## double perovskite Cs2AgInF6 [Fm-3m]
PET-MAD-S 1.6+D3(BJ) (machine-learned potential) results
conventional cell volume: 734.9 Å³
number of formula units Z: 4